{"compound": "Ba3SnP3", "space_group": "P2_1/c", "system": "S_{P}, 4e site at (0.26, 0.7, 0.87), most favorable growth conditions for the defect", "method": "r2SCAN+rVV10 with HSE06 band edges", "midgap formation energy [eV]": 1.11}
{"compound": "CaAuIn2", "space_group": "Cmcm", "method": "PBEsol + spin-orbit coupling", "plasma frequency ω_p [eV]": 4.3, "Fermi velocity v_F (rms) [×10⁶ m/s]": 0.73, "ω_log [meV]": 9.7, "coupling-weighted RMS phonon energy [meV]": 13, "EPC constant λ × second moment of the phonon energy ⟨ω²⟩ [meV²]": 42, "median phonon energy weighted by α²F(ω)/ω [meV]": 10}
{"compound": "SrAl2S4", "space_group": "Fddd", "system": "Al_{S}, Wyck. 32h, x/a = 0.0, y/b = 0.25, z/c = 0.67, allowed chemical potentials that minimize the defect's E_f", "method": "r2SCAN with HSE06 band edges", "remark": "further charges may be stable", "formation energy at the VBM for charge state +3 [eV]": -2.77, "formation energy at the VBM for charge state +2 [eV]": -0.82, "formation energy at the VBM for charge state +1 [eV]": 1.03, "formation energy at the VBM for charge state 0 [eV]": 3.53, "formation energy at the VBM for charge state -1 [eV]": 7.26, "formation energy at the VBM for charge state -2 [eV]": 10.97}
{"compound": "CrRh", "space_group": "Cmmm", "method": "r2SCAN", "density of states at the Fermi level [per eV per atom]": 0.80}
{"compound": "TiNbCo4", "space_group": "Pmma", "system": "2 + 2 superlattice", "method": "r2SCAN", "remark": "doubtful", "volume [Å³ per atom]": 12.7}
{"compound": "Zr5Zn4Al", "space_group": "P4/mmm", "method": "r2SCAN", "mean ε2 over 800–2500 nm (interband only, no Drude term)": 31}
{"compound": "NbSe3", "space_group": "P2_1/m", "method": "optB88-vdW", "magnetic moment [Bohr magnetons per atom]": 0.00}
{"compound": "wurtzite GeSi", "method": "r2SCAN", "vibrational free energy at 50 K [meV per atom]": 49, "vibrational free energy at 100 K [meV per atom]": 47, "vibrational free energy at 200 K [meV per atom]": 34, "vibrational free energy at 298 K [meV per atom]": 13, "vibrational free energy at 600 K [meV per atom]": -92, "vibrational free energy at 1000 K [meV per atom]": -288}
{"compound": "UZr3Tc4", "space_group": "Pmmm", "system": "(001) face", "method": "r2SCAN", "γ_surf [J/m^2]": 2.20}
{"compound": "Li2S", "space_group": "P6_3/mmc", "method": "r2SCAN", "shear modulus (VRH average) [GPa]": 24.95, "Hill-averaged Young's modulus [GPa]": 61.83, "total-energy difference E − E_Fm-3m [meV per atom]": 185.2, "Poisson's ratio ν_H in the Hill approximation": 0.239, "polycrystalline longitudinal sound velocity [km s⁻¹]": 6.719}
{"compound": "C4H6O2", "space_group": "Fdd2", "system": "at 4 GPa", "method": "HSE06+BSE", "remark": "doubtful: the result may have an error that comes from the set-up or the analysis", "E_opt (first bright exciton) [eV]": 5.546}
{"compound": "cubic ZnS(110) on a triclinic HfZrO4(001) [baddeleyite (001)] substrate, coincidence cell 2", "method": "r2SCAN+rVV10", "ideal work of separation [J/m^2]": 0.697, "shortest interatomic distance across the interface [Å]": 1.95, "interface dipole [eV]": 0.269}